{"compound": "sodium lithium ruthenium oxide (NaLi₂Ru₆O₁₂)", "space_group": "No. 174", "method": "r2SCAN", "electrons per atom (filled shells, Ru 4d)": 6.2, "band centre from the Fermi level (filled shells, Ru 4d) [eV]": -3.25, "electrons per atom (filled shells, O 2p)": 4.9, "band centre from the Fermi level (filled shells, O 2p) [eV]": -5.13}
{"compound": "Sr5Ag2Au", "space_group": "I4/mcm", "method": "r2SCAN", "electrons per atom (filled shells, Ag 4d)": 9.9, "band centre from the Fermi level (filled shells, Ag 4d) [eV]": -5.10, "electrons per atom (filled shells, Au 5d)": 9.9, "band centre from the Fermi level (filled shells, Au 5d) [eV]": -4.31}
{"compound": "C5H4BF3N2O3", "space_group": "Pca21", "method": "r2SCAN+rVV10", "electrons per atom (filled shells, C 2p)": 2.7, "band centre from the valence band top (filled shells, C 2p) [eV]": -4.14, "electrons per atom (filled shells, H 1s)": 0.7, "band centre from the valence band top (filled shells, H 1s) [eV]": -5.13, "electrons per atom (filled shells, B 2p)": 0.8, "band centre from the valence band top (filled shells, B 2p) [eV]": -5.31}
{"compound": "SrPtCu₂ intermetallic", "space_group": "No. 160", "method": "r2SCAN", "electrons per atom (filled shells, Pt 5d)": 9.4, "band centre from the Fermi level (filled shells, Pt 5d) [eV]": -3.18, "electrons per atom (filled shells, Cu 3d)": 9.8, "band centre from the Fermi level (filled shells, Cu 3d) [eV]": -2.81}
{"compound": "ordered Ta₀.₇₅Nb₀.₂₅", "space_group": "No. 123", "method": "r2SCAN", "electrons per atom (filled shells, Ta 5d)": 4.0, "band centre from the Fermi level (filled shells, Ta 5d) [eV]": -1.68, "electrons per atom (filled shells, Nb 4d)": 4.3, "band centre from the Fermi level (filled shells, Nb 4d) [eV]": -1.71}
{"compound": "BaAu₃In₄ intermetallic", "space_group": "No. 123", "method": "r2SCAN", "electrons per atom (filled shells, Ba 5p)": 6.0, "band centre from the Fermi level (filled shells, Ba 5p) [eV]": -13.75, "electrons per atom (filled shells, Au 5d)": 9.6, "band centre from the Fermi level (filled shells, Au 5d) [eV]": -4.86, "electrons per atom (filled shells, In 5s)": 1.3, "band centre from the Fermi level (filled shells, In 5s) [eV]": -5.36}
{"compound": "C₂₂H₁₄Cl₂F₄N₆O₂Zn", "space_group": "No. 5", "method": "r2SCAN+rVV10", "electrons per atom (filled shells, F 2p)": 5.3, "band centre from the valence band top (filled shells, F 2p) [eV]": -5.93}
{"compound": "Cu₁₃Fe₂Ge₂S₁₆", "space_group": "No. 215", "method": "r2SCAN", "electrons per atom (filled shells, Cu 3d)": 9.6, "band centre from the Fermi level (filled shells, Cu 3d) [eV]": -2.37, "electrons per atom (filled shells, Fe 3d)": 6.2, "band centre from the Fermi level (filled shells, Fe 3d) [eV]": -3.83, "electrons per atom (filled shells, Ge 4s)": 1.3, "band centre from the Fermi level (filled shells, Ge 4s) [eV]": -10.55}
{"compound": "Ga₄As₃N", "space_group": "No. 215", "method": "r2SCAN", "electrons per atom (filled shells, As 4p)": 3.6, "band centre from the Fermi level (filled shells, As 4p) [eV]": -2.93, "electrons per atom (filled shells, N 2p)": 4.1, "band centre from the Fermi level (filled shells, N 2p) [eV]": -4.18}
{"compound": "HfNiGa", "space_group": "P-62c", "method": "r2SCAN", "electrons per atom (filled shells, Ga 4p)": 2.5, "band centre from the Fermi level (filled shells, Ga 4p) [eV]": -3.22}
{"compound": "FeRu intermetallic", "space_group": "No. 123", "method": "r2SCAN", "electrons per atom (filled shells, Fe 3d)": 6.4, "band centre from the Fermi level (filled shells, Fe 3d) [eV]": -3.52, "electrons per atom (filled shells, Ru 4d)": 7.5, "band centre from the Fermi level (filled shells, Ru 4d) [eV]": -2.73}
{"compound": "SrMg2Si", "space_group": "P4/nmm", "method": "r2SCAN", "electrons per atom (filled shells, Si 3p)": 4.4, "band centre from the Fermi level (filled shells, Si 3p) [eV]": -2.28}
{"compound": "lanthanum iron bromide (La₇FeBr₁₂)", "space_group": "No. 148", "method": "r2SCAN+rVV10", "electrons per atom (filled shells, La 5d)": 1.9, "band centre from the valence band top (filled shells, La 5d) [eV]": -3.09, "electrons per atom (filled shells, La 4f)": 0.2, "band centre from the valence band top (filled shells, La 4f) [eV]": -2.44, "electrons per atom (filled shells, Fe 3d)": 6.9, "band centre from the valence band top (filled shells, Fe 3d) [eV]": -1.55}
{"compound": "TlInSiF₆", "space_group": "No. 156", "method": "r2SCAN", "electrons per atom (filled shells, Tl 6s)": 1.9, "band centre from the valence band top (filled shells, Tl 6s) [eV]": -2.50, "electrons per atom (filled shells, Tl 6p)": 0.4, "band centre from the valence band top (filled shells, Tl 6p) [eV]": -3.87, "electrons per atom (filled shells, In 5s)": 1.8, "band centre from the valence band top (filled shells, In 5s) [eV]": -0.74}
{"compound": "calcium rhodium indium germanide (Ca₂Rh₅InGe₂)", "space_group": "No. 127", "method": "r2SCAN", "electrons per atom (filled shells, Ge 4s)": 1.4, "band centre from the Fermi level (filled shells, Ge 4s) [eV]": -9.68, "electrons per atom (filled shells, Ge 4p)": 2.8, "band centre from the Fermi level (filled shells, Ge 4p) [eV]": -3.94}
{"compound": "Y5Fe2Se2", "space_group": "Cmcm", "method": "r2SCAN", "electrons per atom (filled shells, Y 4d)": 2.1, "band centre from the Fermi level (filled shells, Y 4d) [eV]": -2.02, "electrons per atom (filled shells, Fe 3d)": 6.8, "band centre from the Fermi level (filled shells, Fe 3d) [eV]": -2.18, "electrons per atom (filled shells, Se 4p)": 4.7, "band centre from the Fermi level (filled shells, Se 4p) [eV]": -4.59}